First-principles data

## Ba4Cu7Sc2AlO6 in Imm2
r2SCAN results
unit cell volume (40 atoms): 671.6 Å³